Calculated properties

At the DFT-PBEsol level, Ba2YS3 (space group P-3m1) shows a unit cell volume of 161.3 Å³ and a number of formula units Z of 1.
At the DFT-PBEsol level, Ni2AuIn2 (space group P3m1) shows a unit cell volume (5 atoms) of 82.92 Å³.
According to DFT (r2SCAN), Na2SiSe3 (space group C2/m) has a unit cell volume of 629.8 Å³ and a number of formula units Z of 4.
At the DFT (r2SCAN) level, CsCl-type rubidium fluoride shows a unit cell volume (2 atoms) of 38.48 Å³.
At the r2SCAN+rVV10 level, Sb2Se3 (space group P-3m1) shows a unit cell volume of 138.7 Å³, a number of atoms in the cell of 5 and a volume per atom of 27.73 Å³.
At the HSE12s level, Mg2InBi (space group P4/mmm) shows a unit cell volume of 100.3 Å³ and a number of formula units Z of 1.
At the DFT (LDA) level, TlF (space group P4/nmm) shows a unit cell volume of 75.66 Å³ and a number of formula units Z of 2.
According to DFT-PBEsol, KIrS2 (space group R-3m) has a unit cell volume (hexagonal axes) of 281.7 Å³ and a number of atoms in the cell of 12.
At the DFT (r2SCAN) level, CdAl4P4S (space group R3m) shows a unit cell volume (hexagonal axes, 30 atoms) of 638.1 Å³.
At the r2SCAN+rVV10 level, C12H12Cl6Cu2Zr (space group P21/m) shows a unit cell volume (66 atoms) of 859.3 Å³ and a volume per atom of 13.02 Å³.
At the DFT (r2SCAN) level, lithium nitride hydride (Li4NH) (space group I41/a) shows a unit cell volume of 229.5 Å³ and a number of formula units Z of 4.
At the SevenNet-0 (machine-learned potential) level, Ti2Al2WRu3 (space group P4mm) shows a unit cell volume of 117.3 Å³, a number of atoms in the cell of 8 and a volume per atom of 14.67 Å³.
According to PET-MAD-S 1.6 (machine-learned potential), MgZn2S2Se (space group P3m1) has a unit cell volume of 129.9 Å³ and a number of atoms in the cell of 6.
According to r2SCAN+rVV10, C12H10CuN12 (space group P-1) has a unit cell volume (Z = 1) of 359.8 Å³ and a volume per atom of 10.28 Å³.
At the DFT-PBEsol level, NiZn2Al (space group P63/mmc) shows a unit cell volume of 108.0 Å³, a number of formula units Z of 2 and a volume per atom of 13.50 Å³.
According to DFT-PBE, RuIr (space group P4/mmm) has a unit cell volume (Z = 1) of 28.27 Å³ and a volume per atom of 14.14 Å³.